Simulation summary

When HfZr3Se8 [Pmmm] is calculated with MACE-MPA-0 (machine-learned potential) (remark: doubtful: it relaxed to a cell whose proportions differ from the given one's by over 8%), the cell volume V is 279.4 Å³, the number of formula units Z is 1 and the volume per atom is 23.28 Å³.
When alpha-Ti [P63/mmc] is calculated with r2SCAN, the cell volume V is 34.61 Å³ and the number of atoms in the cell is 2.
When BaYLi2 [P4/mmm] is calculated with r2SCAN, the cell volume V is 133.0 Å³ and the number of atoms in the cell is 4.
We ran LDA on Hg2AsCl [R3m] and found that its cell volume V (hexagonal axes) is 342.5 Å³ and its number of atoms in the cell is 12.
We ran r2SCAN on Mn2PdPt [Pmmm] and found that its cell volume V (4 atoms) is 58.76 Å³.
When CoNb3S6 [P6322] is calculated with r2SCAN, the cell volume V is 349.2 Å³ and the number of atoms in the cell is 20.
We ran MACE-MPA-0 (machine-learned potential) on Ag7AuAl2Sb [Cm] and found that its cell volume V (Z = 2) is 399.6 Å³.
When Hf2ZrTiTe8 [C2/m] is calculated with rVV10, the cell volume V is 733.0 Å³ and the number of atoms in the cell is 24.